Computed values

bismuth copper oxide (BiCuO$_3$) (Pnma, no. 62) by DFT-r2SCAN => average QTAIM atomic volume of Bi 20.6 Å3, average QTAIM atomic volume of Cu 10.5 Å3, average QTAIM atomic volume of O 13.7 Å3
gold vanadium fluoride (AuVF$_6$) (R$\bar{3}$, no. 148), under uniaxial strain of +1% in the [0001] direction by GW (G0W0@PBEsol) => theoretical E$_g$ 2.47 eV
strontium bismuth niobate (Cmc2$_1$, no. 36), based on the r2SCAN crystal structure by DD-r²SCANH with spin-orbit coupling => theoretical E$_g$ 4.19 eV [experimental value: band gap = 3.43 eV (orthorhombic)]
intermetallic SrAuZn$_2$Al (Imm2, no. 44), (112) slab, top layer Zn, then SrZnAl by DFT-r2SCAN => work function Φ 3.48 eV
intermetallic La$_3$Cu$_2$In$_7$ (Cmmm, no. 65) by DFT-r2SCAN => ρ × λ (worst axis) 55.5 ×10⁻¹⁶ Ω m²
Sc$_2$VO$_4$(AsO$_4$) (I$\bar{4}$m2, no. 119) by DFT-r2SCAN => average QTAIM atomic volume of Sc 8.3 Å3, average QTAIM atomic volume of V 7.3 Å3, average QTAIM atomic volume of As 7.5 Å3, average QTAIM atomic volume of O 13.5 Å3
francium bismuth fluoride (Fr$_2$BiF$_6$) (P$\bar{3}$m1, no. 164) by r²SCAN shifted to the HSE06 gap => direct-transition absorption coefficient α(589 nm) 0.00 per μm
NaEuGa4 (No. 187) by DFT-r2SCAN => total magnetic moment per atom 0.00 μB per atom
TiNbTe4 (C2/m) by r²SCAN+rVV10 => optical absorption per unit volume of a small spherical particle in water between 400 and 700 nm 15 μm²/μm³, optical absorption per unit volume of a small spherical particle in water between 700 and 1350 nm 7.2 μm²/μm³
C3H7NO2 (Pna21) by r²SCAN+rVV10 shifted to the HSE06 gap => photon energy at which the direct absorption coefficient reaches 1 μm⁻¹ 7.04 eV, theoretical offset of the absorption onset above the band gap 0.11 eV, photon energy at which the direct absorption coefficient reaches 10 μm⁻¹ 7.86 eV, direct-transition absorption coefficient α(589 nm) 0.00 per μm, photovoltaic efficiency limit of a 0.5 μm film from direct optical transitions 0.0 %
intermetallic Sr$_2$PdAu$_3$ (Pmm2, no. 25) by DFT-r2SCAN => density of electronic states at ε$_F$ 0.35 per eV per atom
Fr$_5$CuO$_2$Te (P4/mmm, no. 123) by DFT-HSE06 => frequency of the lowest Γ-point optical mode (negative values denote imaginary frequencies) 24.88 cm^-1